DFT results

Compound	Space group	System	Method	Remark	Result
HfZrO4	Pc	Al on Hf's site next to Y on Zr's site, an ordered alloy	r2SCAN	the host may rearrange around Al_Hf–Y_Zr(0)	pair binding energy ((Al_Hf-Y_Zr)⁰ formed from Al_Hf⁰ + Y_Zr⁰, energy released on pairing) 0.80 eV
bixbyite indium(III) oxide	-	tungsten-hydrogen pair (W_In–Hᵢ)	HSE06	-	pair binding energy (Fermi level at the host's own trapped hole's level, energy released on pairing) -0.89 eV; pair binding energy (Fermi level in the middle of the gap, energy released on pairing) -0.89 eV; pair binding energy (Fermi level at the conduction band minimum, energy released on pairing) -0.36 eV; pair binding energy (neutral pair from neutral constituents, energy released on pairing) -0.36 eV
quartz (silicon dioxide)	P3₂21	carbon-germanium pair (C_Si–Ge_Si)	HSE06	-	pair binding energy ((C_Si-Ge_Si)⁰ formed from C_Si⁰ + Ge_Si⁰, energy released on pairing) 0.20 eV
zincite (zinc(II) oxide)	-	lithium-sulfur pair (Li_Zn–S_O)	HSE06	a level of Li_Zn(0) may be missing; Li_Zn probably holds its hole too weakly here	pair binding energy (neutral pair from neutral constituents, energy released on pairing) 0.64 eV